[DFT (PBEsol)] TaW3Ag [Cm]: unit cell volume = 161.8 Å³, number of atoms in the cell = 10
[DFT (LDA)] MgIr₂Al₃ [P4/mmm]: unit cell volume = 90.93 Å³, number of atoms in the cell = 6
[DFT (r2SCAN)] Sc₂Be₁₇ [R3̄m]: cell volume V (hexagonal axes) = 536.9 Å³, number of atoms in the cell = 57
[r2SCAN+rVV10] Ba2LaCu4 [R-3m]: unit cell volume (hexagonal axes) = 593.7 Å³, number of formula units Z = 3
[hybrid DFT (HSE06)] KLiO [P4/nmm]: unit cell volume = 79.20 Å³, number of atoms in the cell = 6
[MACE-MPA-0 (machine-learned potential)] W₂Mo₅ [C2/m]: cell volume (14 atoms) = 220.9 Å³
[PET-MAD-S 1.6 (machine-learned potential)] Cd₂SPo [I4̄2d]: volume of the conventional unit cell (Z = 4) = 497.0 Å³, volume per atom = 31.06 Å³
[rev-vdW-DF2] SnBiSbTe₄ [R3m]: unit cell volume (hexagonal axes) = 700.4 Å³, number of atoms in the cell = 21, volume per atom = 33.35 Å³
[rVV10] ordered W₀.₅Mo₀.₅Te₂ [Cm]: unit-cell volume = 320.8 Å³, number of atoms in the cell = 12
[DFT (r2SCAN)] Ca2Ir [C2/m]: volume of the conventional unit cell (12 atoms) = 310.2 Å³, volume per atom = 25.85 Å³
[MACE-MPA-0 (machine-learned potential)] Sr₂Ag₂NiO₂Se₂ [I4/mmm]: cell volume (Z = 2) = 343.3 Å³
[r2SCAN+rVV10] Cs₂PbCl₆ [Fm3̄m]: unit cell volume (36 atoms) = 1113 Å³, volume per atom = 30.92 Å³
[optPBE-vdW] ordered SnS₁.₅Se₀.₅ [P3̄m1]: unit-cell volume (12 atoms) = 302.0 Å³
[DFT (r2SCAN)] La₄O₅Se [P3̄m1]: unit-cell volume (Z = 1) = 185.0 Å³
[DFT (PBE)] NbW [Cmmm]: unit-cell volume (Z = 2) = 67.72 Å³, volume per atom = 16.93 Å³
[DFT (r2SCAN)] NaSeO₄ [P1̄]: unit-cell volume = 168.8 Å³, number of atoms in the cell = 12
[DFT (r2SCAN)] Hf₄Nb₂Pt₆In₄SnSb [C2]: volume of the conventional unit cell = 681.5 Å³, number of atoms in the cell = 36
[DFT (PBEsol)] PbNb₂O₆ [R3m]: volume of the unit cell (hexagonal axes) = 376.9 Å³, number of formula units Z = 3
[N12] V₄ZrC₄ [I4/m]: unit cell volume = 185.2 Å³, number of atoms in the cell = 18
[r2SCAN+rVV10] Mg₂CdO₃ [I4/mmm]: conventional cell volume = 129.1 Å³, number of atoms in the cell = 12
[mBEEF] LaAuGa₃ [I4mm]: volume of the unit cell (10 atoms) = 201.5 Å³, volume per atom = 20.15 Å³
[DFT (PBEsol)] Zr₂NbMo₃ [R3̄m]: unit-cell volume (hexagonal axes, 18 atoms) = 328.0 Å³, volume per atom = 18.22 Å³
[DFT (PBEsol)] Sr₂AlTaO₆ [P4/mmm]: unit cell volume = 119.6 Å³, number of atoms in the cell = 10
[DFT (LDA)] Ag₃Ga [Pm3̄m]: unit cell volume (Z = 1) = 63.29 Å³
[HISS] IrNiIn₄ [P4/mmm]: cell volume (Z = 1) = 121.5 Å³
[hybrid DFT (HSE06)] SnPbC3Si3 [Pm]: volume of the conventional unit cell (8 atoms) = 126.0 Å³, volume per atom = 15.75 Å³
[r2SCAN+rVV10] Y2GaP3 [I4/mmm]: volume of the conventional unit cell (Z = 2) = 256.6 Å³
[DFT (r2SCAN)] Ag₂HgSiSeTe₃ [P1]: cell volume = 489.5 Å³, number of atoms in the cell = 16
[PET-MAD-S 1.6 (machine-learned potential)] SnTi₂O₆ [C2]: unit-cell volume = 333.9 Å³, number of atoms in the cell = 18
[hybrid DFT (HSE06)] Ca₂AgSn [Fm3̄m]: cell volume (Z = 4) = 432.1 Å³, volume per atom = 27.00 Å³
[hybrid DFT (HSE06)] Cs₂CdTe₂ [Ibam]: volume of the conventional unit cell (20 atoms) = 932.6 Å³
[HSE12s] CrTa4VB6 [P2/m]: unit cell volume (12 atoms) = 131.7 Å³, volume per atom = 10.98 Å³